Task: estimate the r2SCAN+U result for CsInNpF₆ [#149].
Answer: formation energy relative to the convex hull 182 meV per atom and ρ 4.42 g/cm³